Within rVV10, Mo4HfSe9Te in P3m1 is found to have a cell volume (15 atoms) of 335.3 Å³.

In2SiSe5 in P-3m1 was studied in r²SCAN+rVV10, where its conventional cell volume (Z = 1) equals 191.4 Å³ and its volume per atom equals 23.92 Å³.